At the r²SCAN+rVV10 level, TlGe₂IBr₄ (I4/mcm) shows a cell volume (32 atoms) of 1013 Å³.
According to DFT (PBEsol), KGaTe₂ (I4/mcm) has a cell volume (Z = 4) of 494.9 Å³.
According to DFT (r2SCAN), Fe₃Co₃Ni₂ (P4mm) has a cell volume (8 atoms) of 89.76 Å³.
At the DFT (PBE) level, rhombohedral BaTiO₃ shows a cell volume (hexagonal axes) of 203.1 Å³ and a number of formula units Z of 3.
According to DFT (r2SCAN), InGaB2N4 (I-42m) has a cell volume of 147.6 Å³ and a number of atoms in the cell of 16.
At the MS-PBEl level, VTa₄HfC₆ (P3̄m1) shows a cell volume (12 atoms) of 131.2 Å³.
At the hybrid DFT (HSE06) level, Ba₅O(O₂)₄ (C2/m) shows a cell volume of 1963 Å³ and a number of atoms in the cell of 112.
At the r²SCAN+D3 level, K₃SmAs₂S₈ (C2/c) shows a cell volume (Z = 4) of 1506 Å³.
At the HISS level, CdGa₄Bi₄Se (R3m) shows a cell volume (hexagonal axes) of 920.8 Å³, a number of atoms in the cell of 30 and a volume per atom of 30.69 Å³.
According to DFT (PBEsol), Cd₇Al (Fm3̄m) has a cell volume (32 atoms) of 659.0 Å³.
According to PET-MAD-S 1.6 (machine-learned potential), LuTe (P6₃/mmc) (remark: doubtful: it relaxed to a cell whose proportions differ from the given one's by over 8%) has a cell volume (Z = 2) of 110.7 Å³.
According to DFT (r2SCAN), Tl (P6₃/mmc) has a cell volume of 60.35 Å³ and a number of atoms in the cell of 2.